DFT-r2SCAN gives hexagonal Al3Cu2NiHf3 [P-62m] a Hf 5d projected DOS at the Fermi level (states/eV per Hf atom) of 0.68, a Ni 3d projected DOS at the Fermi level (states/eV per Ni atom) of 0.21, a Cu 3d projected DOS at the Fermi level (states/eV per Cu atom) of 0.15 and an Al 3p projected DOS at the Fermi level (states/eV per Al atom) of 0.22. DFT-r2SCAN gives LiBi [P4/mmm] a Bi 6s projected DOS at the Fermi level (states/eV per Bi atom) of 0.031 and a Bi 6p projected DOS at the Fermi level (states/eV per Bi atom) of 0.55. DFT-r2SCAN predicts that ZrPd5 [C2/m] has a Zr 4d projected DOS at the Fermi level (states/eV per Zr atom) of 0.40 and a Pd 4d projected DOS at the Fermi level (states/eV per Pd atom) of 0.24. r2SCAN+U gives cubic spinel Rh2CuO4 a Cu 3d projected DOS at the Fermi level (states/eV per Cu atom) of 1.13, a Rh 4d projected DOS at the Fermi level (states/eV per Rh atom) of 1.10 and an O 2p projected DOS at the Fermi level (states/eV per O atom) of 0.38. DFT-r2SCAN gives tetragonal Pd9FeTi2 [P4/mmm] a Ti 3d projected DOS at the Fermi level (states/eV per Ti atom) of 0.25, a Fe 3d projected DOS at the Fermi level (states/eV per Fe atom) of 0.30 and a Pd 4d projected DOS at the Fermi level (states/eV per Pd atom) of 0.18. DFT-r2SCAN gives tetragonal InRu5Nb4 [P4/mmm] a Nb 4d projected DOS at the Fermi level (states/eV per Nb atom) of 1.20, a Ru 4d projected DOS at the Fermi level (states/eV per Ru atom) of 0.82, an In 5s projected DOS at the Fermi level (states/eV per In atom) of 0.060 and an In 5p projected DOS at the Fermi level (states/eV per In atom) of 0.083. DFT-r2SCAN gives tetragonal Ga2Zn2Mg [I4/mmm] a Zn 3d projected DOS at the Fermi level (states/eV per Zn atom) of 0.011, a Ga 4s projected DOS at the Fermi level (states/eV per Ga atom) of 0.036 and a Ga 4p projected DOS at the Fermi level (states/eV per Ga atom) of 0.40. DFT-r2SCAN gives tetragonal SnZn2Mg3 [P4/mmm] a Zn 3d projected DOS at the Fermi level (states/eV per Zn atom) of 0.006, a Sn 5s projected DOS at the Fermi level (states/eV per Sn atom) of 0.067 and a Sn 5p projected DOS at the Fermi level (states/eV per Sn atom) of 0.42. DFT-r2SCAN gives tetragonal Zn2Mg4Ca [P42/mnm] a Ca 3d projected DOS at the Fermi level (states/eV per Ca atom) of 0.88 and a Zn 3d projected DOS at the Fermi level (states/eV per Zn atom) of 0.004. DFT-r2SCAN gives Sc4CoRh2Au [R-3m] a Sc 3d projected DOS at the Fermi level (states/eV per Sc atom) of 0.47, a Co 3d projected DOS at the Fermi level (states/eV per Co atom) of 0.35, a Rh 4d projected DOS at the Fermi level (states/eV per Rh atom) of 0.42 and an Au 5d projected DOS at the Fermi level (states/eV per Au atom) of 0.13. DFT-r2SCAN gives SrPdAgSb2 [P4/nmm] a Sr 4d projected DOS at the Fermi level (states/eV per Sr atom) of 0.19, a Pd 4d projected DOS at the Fermi level (states/eV per Pd atom) of 0.28, an Ag 4d projected DOS at the Fermi level (states/eV per Ag atom) of 0.078, a Sb 5s projected DOS at the Fermi level (states/eV per Sb atom) of 0.032 and a Sb 5p projected DOS at the Fermi level (states/eV per Sb atom) of 0.46. DFT-r2SCAN predicts that orthorhombic MnCu3Te2S2 [Cmm2] has a Cu 3d projected DOS at the Fermi level (states/eV per Cu atom) of 0.23, a Mn 3d projected DOS at the Fermi level (states/eV per Mn atom) of 0.43, a Te 5s projected DOS at the Fermi level (states/eV per Te atom) of 0.011, a Te 5p projected DOS at the Fermi level (states/eV per Te atom) of 0.51 and a S 3p projected DOS at the Fermi level (states/eV per S atom) of 0.32. DFT-r2SCAN gives monoclinic WV3Nb [C2/m] a Nb 4d projected DOS at the Fermi level (states/eV per Nb atom) of 0.84, a V 3d projected DOS at the Fermi level (states/eV per V atom) of 1.25 and a W 5d projected DOS at the Fermi level (states/eV per W atom) of 0.60. r2SCAN+rVV10 gives Ba2Pd [R3m] a Ba 5d projected DOS at the Fermi level (states/eV per Ba atom) of 0.44 and a Pd 4d projected DOS at the Fermi level (states/eV per Pd atom) of 0.024. DFT-r2SCAN predicts that TaCoGa [P-62m] has a Ta 5d projected DOS at the Fermi level (states/eV per Ta atom) of 0.096, a Co 3d projected DOS at the Fermi level (states/eV per Co atom) of 0.094, a Ga 4s projected DOS at the Fermi level (states/eV per Ga atom) of 0.002 and a Ga 4p projected DOS at the Fermi level (states/eV per Ga atom) of 0.016. DFT-r2SCAN gives orthorhombic Cu2PtSr [Pmmn] a Sr 4d projected DOS at the Fermi level (states/eV per Sr atom) of 0.29, a Pt 5d projected DOS at the Fermi level (states/eV per Pt atom) of 0.18 and a Cu 3d projected DOS at the Fermi level (states/eV per Cu atom) of 0.091.